Simulation summary

We ran optB88-vdW on ordered Hf₀.₅Zr₀.₅SnO₄ (No. 47) and found that its volume of the conventional unit cell is 152.5 Å³ and its number of atoms in the cell is 12. We ran DFT (r2SCAN) on ordered Sc₁.₅In₁.₅NOF₁₀ (No. 2) and found that its volume of the conventional unit cell is 409.5 Å³, its number of atoms in the cell is 30 and its volume per atom is 13.65 Å³. When 51R-SiC is calculated with r²SCAN+D4, the volume of the conventional unit cell (hexagonal axes, 102 atoms) is 1047 Å³. We ran DFT (r2SCAN) on Hf₅MoSi₄ (No. 83) and found that its volume of the conventional unit cell (Z = 1) is 172.4 Å³. We ran hybrid DFT (HSE06) on In₂AsP (No. 33) and found that its volume of the conventional unit cell is 432.3 Å³ and its number of formula units Z is 4. When TiWPtAl₃ (No. 38) is calculated with HISS, the volume of the conventional unit cell (Z = 2) is 178.2 Å³. We ran r²SCAN+rVV10 on TlPaSe₃ (No. 148) and found that its volume of the conventional unit cell (hexagonal axes, Z = 6) is 974.1 Å³ and its volume per atom is 32.47 Å³. When Ti3IrRhIn3 (P-6) is calculated with PET-MAD-S 1.6 (machine-learned potential), the volume of the conventional unit cell is 141.1 Å³ and the number of atoms in the cell is 8. We ran DFT-LDA on ReSSe (R3m) and found that its volume of the conventional unit cell (hexagonal axes) is 161.2 Å³ and its number of atoms in the cell is 9. When SrIr₃Ga₂ (No. 191) is calculated with SG4, the volume of the conventional unit cell is 104.7 Å³ and the number of atoms in the cell is 6. When WC-type NbN is calculated with revTPSS, the volume of the conventional unit cell (2 atoms) is 22.09 Å³ and the volume per atom is 11.05 Å³. When Ca2SnPCl3 (P4/mmm) is calculated with PET-MAD-S 1.6 (machine-learned potential), the volume of the conventional unit cell (Z = 1) is 187.1 Å³. We ran DFT (PBE) on Mn₇SiO₁₂ (No. 142) and found that its volume of the conventional unit cell is 1699 Å³, its number of formula units Z is 8 and its volume per atom is 10.62 Å³. We ran DFT (r2SCAN) on CaZn₂CoTe₄ (No. 62) and found that its volume of the conventional unit cell (32 atoms) is 960.0 Å³ and its volume per atom is 30.00 Å³. When Y2ScSi6 (P6/mmm) is calculated with optB88-vdW, the volume of the conventional unit cell (9 atoms) is 166.9 Å³ and the volume per atom is 18.55 Å³. When BeZn3STe3 (R3m) is calculated with PET-MAD-S 1.6 (machine-learned potential), the volume of the conventional unit cell (hexagonal axes) is 590.7 Å³, the number of formula units Z is 3 and the volume per atom is 24.61 Å³.